When monoclinic CuCdGaTe3 (space group Cm, No. 8) is calculated with PBEsol, the formation enthalpy is -0.3 eV/atom.
When tetragonal WNi12Ga3 (space group P4/mmm, No. 123) is calculated with r²SCAN, the PDOS(EF) of tungsten 5d orbitals per eV per atom of W is 0.35, the PDOS(EF) of nickel 3d orbitals per eV per atom of Ni is 0.38, the PDOS(EF) of gallium 4s orbitals per eV per atom of Ga is 0.028 and the PDOS(EF) of gallium 4p orbitals per eV per atom of Ga is 0.11.
When orthorhombic CsNa2CuCl4 (space group Cmcm, No. 63) is calculated with r2SCAN+rVV10, the splitting of the top two valence bands is 0.00 eV.
When CB electrons in tetragonal Ta2FePtSn2 (space group I-42d, No. 122) is calculated with HSE06 + SOC, the thermopower S with 1e+18 carriers/cm³ at 300 K is -483 μV/K, the thermopower S with 1e+19 carriers/cm³ at 300 K is -289 μV/K, the thermopower S with 1e+20 carriers/cm³ at 300 K is -122 μV/K and the thermopower S with 1e+21 carriers/cm³ at 300 K is -45 μV/K.